Computed values

HfNbMo₂ [Pm, no. 6] was studied in hybrid DFT (HSE06), where its DOS within ~0.2 eV of E_F equals 0.793 states/eV per atom and its avg. Fermi velocity v_F equals 4.866 10⁵ m/s.

Within DFT (r2SCAN), bcc Au (211) is found to have a surface energy σ of 0.9 J/m^2. In experiments on Au (Fm-3m), the mean surface energy is 1.41 J/m² (at melting point, in vacuum, zero creep).